{"formula": "KGd3O2NBr3", "sg": "Fmmm", "xc": "r²SCAN+rVV10", "volume of the unit cell [Å³]": 1892, "number of atoms in the cell": 80}
{"formula": "LaScAl2", "sg": "P4/mmm", "xc": "BEEF-vdW", "cell volume (4 atoms) [Å³]": 93.05}
{"formula": "WMo3S5Se3", "sg": "Pm", "xc": "optB88-vdW", "unit-cell volume [Å³]": 233.9, "number of formula units Z": 1}
{"formula": "CuAu-I Ga0.5Al0.5As", "xc": "GFN1-xTB (tight binding)", "unit-cell volume (4 atoms) [Å³]": 91.23}
{"formula": "MgTiPdPt", "sg": "F-43m", "xc": "r²SCAN", "conventional cell volume (16 atoms) [Å³]": 249.1}
{"formula": "Y10CdAg", "sg": "Cmmm", "xc": "r²SCAN", "conventional cell volume [Å³]": 735.2, "number of formula units Z": 2}
{"formula": "Sc2Ir", "sg": "I4/mmm", "xc": "optPBE-vdW", "conventional cell volume (Z = 2) [Å³]": 121.6, "volume per atom [Å³]": 20.27}
{"formula": "MoSiC2", "sg": "P6_3mc", "xc": "PET-OMat-S (machine-learned potential)", "cell volume V (Z = 2) [Å³]": 92.93}
{"formula": "LaFe2P2", "sg": "I4/mmm", "xc": "PET-OMat-S (machine-learned potential)", "conventional cell volume [Å³]": 158.8, "number of atoms in the cell": 10}
{"formula": "Sn3Ge2Si", "sg": "Imm2", "xc": "r²SCAN", "unit cell volume (12 atoms) [Å³]": 336.8}
{"formula": "Cd2Zn5O7", "sg": "R3m", "xc": "PET-MAD-S 1.6 (machine-learned potential)", "conventional cell volume (hexagonal axes) [Å³]": 542.6, "number of atoms in the cell": 42}
{"formula": "W", "xc": "HSE", "cell volume (2 atoms) [Å³]": 31.64}